{"formula": "AgBiCl4", "sg": "No. 15", "xc": "r2SCAN+rVV10", "calculated bandgap [eV]": 3.30}
{"formula": "AuScSnS3", "sg": "Cmcm", "case": "at 300 K", "xc": "r2SCAN", "median vg (heat carriers, highest-κ direction) [km s⁻¹]": 2.0, "median relaxation time τ of the heat carriers in the direction of maximum thermal conductivity [ps]": 1.1}